Calculated properties

Q: What does r2SCAN give for gadolinium-155 Mössbauer spectra of B10Gd3Ni19 (C2/m)?
A: The mean isomer shift against a source in SmPd3 is 0.29 mm/s.